Formula & Space group & Case & Functional & Result \\
\hline
LuFe2B2 & I4/mmm & - & PBEsol & ρ_a(300 K) 34 micro-ohm cm; electrical resistivity along the c axis at room temperature 24 micro-ohm cm \\
PdNiSi2 & P2_1/m & at p = 6 GPa & PBEsol & density of states N(E) averaged over approximately E_F ± 0.2 eV 0.298 states/eV per atom \\
(NH4)2B12H12 & Fm-3 & - & r2SCAN+rVV10 & distance to the convex hull 0.0 meV per atom; cohesive energy E_c 4.15 eV per atom; ρ_calc 0.95 g/cm3 \\
Ag2Cu2TiS4 & I-42m & electrons as charge carriers & r2SCAN with spin–orbit coupling & thermopower at room temperature for a doping level of 1e+18 cm⁻³ -660 μV K⁻¹; thermopower at room temperature for a doping level of 1e+19 cm⁻³ -462 μV K⁻¹; thermopower at room temperature for a doping level of 1e+20 cm⁻³ -268 μV K⁻¹; thermopower at room temperature for a doping level of 1e+21 cm⁻³ -107 μV K⁻¹ \\
La2Fe2Al & Cmmm & - & r2SCAN & mean Bader charge on lanthanum atoms 1.13 e; mean Bader charge on iron atoms -0.80 e; mean Bader charge on aluminum atoms -0.67 e \\
TiV2MoO6 & R3 & - & r2SCAN+U & m_h* (ab plane) 11 m₀ \\
Ni2Pd4Zn & C2/m & - & r2SCAN & ρ_calc 10.6 g/cm3 \\
MgCdO2 & R3m & at p = 4 GPa & r2SCAN & lowest zone-center optical phonon frequency (negative if imaginary) 78.97 1/cm \\